{"compound": "α-iron sesquioxide", "method": "LAK", "energy of formation [eV per atom]": -1.85, "measured": "formation enthalpy -823 kJ/mol (298 K)"}
{"compound": "orthorhombic Co₂NiPd₂Si₁₀", "space_group": "Immm, No. 71", "method": "PET-OMat-S (machine-learned potential)", "energy of formation [eV per atom]": -0.34}
{"compound": "RhSn", "space_group": "P213", "method": "PET-OMAD-S (machine-learned potential)", "energy of formation [eV per atom]": -0.51}
{"compound": "rhombohedral Nb₂V₃Al", "space_group": "R3̄m, No. 166", "method": "PBEsol", "energy of formation [eV per atom]": -0.12}
{"compound": "monoclinic NaMn₂CrCl₈", "space_group": "P2/m, No. 10", "method": "r²SCAN+U", "energy of formation [eV per atom]": -1.58}
{"compound": "CaCuSb", "space_group": "P63/mmc", "method": "r2SCAN", "energy of formation [eV per atom]": -0.79}
{"compound": "tetragonal Rb₂Na₅O₂Cl₃", "space_group": "I4/mmm, No. 139", "method": "r2SCAN", "energy of formation [eV per atom]": -1.73}
{"compound": "orthorhombic Cs₈As₂Se", "space_group": "Immm, No. 71", "method": "r²SCAN+rVV10", "energy of formation [eV per atom]": -0.69}